Ir2 Ni1 Sc3 Sn3 in P-62m
functional: DFT (r2SCAN)
shortest Ni–Sn bond length: 2.61 angstrom
shortest Ir–Sn bond length: 2.78 angstrom
shortest Sc–Ir bond length: 2.84 angstrom

TbAs (terbium arsenide) in Fm-3m
functional: DFT (r2SCAN)
shortest Tb–As bond length: 2.92 angstrom

Cd1 Cs2 H6 Pd1 in Fm-3m
functional: DFT (r2SCAN)
shortest Pd–H bond length: 1.64 angstrom
shortest Cd–H bond length: 2.86 angstrom
shortest Cs–H bond length: 3.24 angstrom

At1 Bi1 Cl4 in C2/c
functional: r2SCAN+rVV10
shortest At–Cl bond length: 2.64 angstrom
shortest Bi–Cl bond length: 2.72 angstrom